Simulation summary

At the DFT (PBEsol) level, selenium on the niobium site in fergusonite YNbO4 (substitution level 1/4) shows a ΔE_sub of 8.1 eV.
At the DFT (PBEsol) level, Re substituting for Cd in ilmenite CdSnO3 (R-3) (1 in 8) shows a ΔE_sub of 3.1 eV.
At the HSE06 hybrid DFT level, gallium on the gold site in Hf4AuGeN2 (P-6m2) (substitution level 1/4) (remark: doubtful: it includes the strain energy of another functional's geometry) shows a ΔE_sub of 0.0 eV.
At the rMS-RPBEl level, K substituting for Ba in BaTeSe2 (P4mm) (1 in 8) (remark: doubtful: it includes the strain energy of another functional's geometry) shows a ΔE_sub of 2.2 eV.
At the mBEEF level, indium on the silver site in CaPt4Ag (F-43m) (substitution level 1/8) (remark: doubtful: it includes the strain energy of another functional's geometry) shows a ΔE_sub of -0.8 eV.
According to DFT (PBEsol), tin on the vanadium site in TiV2Pt9 (P4/mmm) (substitution level 1/8) has a ΔE_sub of 0.2 eV.
According to DFT (PBEsol), iron on the nickel site in Ti4Ni2O (Fd-3m) (substitution level 1/8) has a ΔE_sub of 0.2 eV.
According to PET-OMAD-S (machine-learned potential), platinum on the copper site in Ba2CuO3 (Immm) (substitution level 1/5) has a ΔE_sub of 0.0 eV.
According to DFT (PBEsol), In substituting for Mg in MgYAu2 (Fm-3m) (1 in 8) has a ΔE_sub of 0.1 eV.
At the AM05 level, niobium on the titanium site in TiMnFe4 (F-43m) (substitution level 1/4) (remark: doubtful: it includes the strain energy of another functional's geometry) shows a ΔE_sub of 0.3 eV.
At the r2SCAN meta-GGA level, silicon on the phosphorus site in SrGe2P2 (R-3m) (substitution level 1/14) (remark: doubtful: it includes the strain energy of another functional's geometry) shows a ΔE_sub of 1.0 eV.
According to r2SCAN meta-GGA, palladium on the rhodium site in LiZrRhSn (F-43m) (substitution level 1/8) has a ΔE_sub of 1.3 eV.
According to r2SCAN meta-GGA, Br substituting for S in Sc3Te2S2 (P-1) (1 in 10) has a ΔE_sub of 1.3 eV.
According to HSE06 hybrid DFT, lead on the antimony site (site 2 of 2) in Ba3Sb2O (Pbam) (substitution level 1/16) (remark: doubtful) has a ΔE_sub of 1.5 eV.
At the optPBE-vdW level, As substituting for Se (next to 1 Cu and 2 Sb) in BaCu2Sb2Se6 (P-1) (1 in 18) (remark: doubtful: it includes the strain energy of another functional's geometry) shows a ΔE_sub of 1.2 eV.
According to r2SCAN meta-GGA, Zn substituting for Ni in NiAu3 (C2/m) (1 in 8) (remark: doubtful: it includes the strain energy of another functional's geometry) has a ΔE_sub of -0.9 eV.
According to DFT (PBEsol), indium on the tin site in Ca6Sn2NS (Fm-3m) (substitution level 1/8) (remark: doubtful) has a ΔE_sub of 1.0 eV.
At the SG4 level, Al substituting for Si (site 4 of 9) in Ge5Si9C2 (Pm) (1 in 18) shows a ΔE_sub of 0.9 eV.
According to HSE06 hybrid DFT, lead on the aluminum site (site 2 of 2) in MgZr12Al3 (P4/mmm) (substitution level 1/6) (remark: doubtful: it includes the strain energy of another functional's geometry) has a ΔE_sub of 0.4 eV.
According to DFT (PBEsol), indium on the gold site (next to 6 Sb) in Au4GeSb3 (Pm-3m) (substitution level 1/16) has a ΔE_sub of 0.2 eV.
According to r2SCAN+D3(BJ)-ATM, bismuth on the niobium site in orthorhombic perovskite KNbO3 (substitution level 1/6) (remark: doubtful: it includes the strain energy of another functional's geometry) has a ΔE_sub of 7.6 eV.
At the DFT-LDA level, germanium on the indium site in CuAu-ordered CuInS2 (P-4m2) (substitution level 1/8) (remark: doubtful: it includes the strain energy of another functional's geometry) shows a ΔE_sub of 1.4 eV.
According to HSE06 hybrid DFT, germanium on the gallium site in TiCoPdGa (I-4m2) (substitution level 1/8) has a ΔE_sub of 0.5 eV.
At the DFT-LDA level, nickel on the tin site in chalcopyrite ZnSnAs2 (substitution level 1/8) (remark: doubtful: it includes the strain energy of another functional's geometry) shows a ΔE_sub of 1.2 eV.
According to optB86b-vdW, selenium on the lead site in alpha-PbO2 (Pbcn) (substitution level 1/8) (remark: doubtful: it includes the strain energy of another functional's geometry) has a ΔE_sub of 1.4 eV.
At the DFT-LDA level, tellurium on the phosphorus site (site 2 of 4) in InAl7P4As4 (Pm) (substitution level 1/16) (remark: doubtful: it includes the strain energy of another functional's geometry) shows a ΔE_sub of 1.4 eV.
At the HSE06 hybrid DFT level, zinc on the nickel site (next to 4 Ni and 8 Pt) in NiPt (C2/m) (substitution level 1/16) (remark: doubtful: it includes the strain energy of another functional's geometry) shows a ΔE_sub of -1.4 eV.
According to r2SCAN meta-GGA, sulfur on the polonium site (site 2 of 2) in Cs3PoSe (P-6) (substitution level 1/6) has a ΔE_sub of 0.0 eV.
According to r2SCAN+SOC, phosphorus on the selenium site (site 2 of 2) in Y5SbSe4 (C2/m) (substitution level 1/20) (remark: doubtful: it includes the strain energy of another functional's geometry) has a ΔE_sub of -0.4 eV.
At the r2SCAN meta-GGA level, platinum on the palladium site (next to 4 Cu, 4 Mg and 6 Pd) in Mg4Pd5Cu (P4/mmm) (substitution level 1/20) shows a ΔE_sub of -0.2 eV.
At the DFT (PBEsol) level, scandium on the niobium site (site 1 of 5) in TiNb10 (C2/m) (substitution level 1/30) shows a ΔE_sub of 0.5 eV.
According to HSE06 hybrid DFT, lead on the titanium site in D019 Ti3In (substitution level 1/18) (remark: doubtful: it includes the strain energy of another functional's geometry) has a ΔE_sub of 0.8 eV.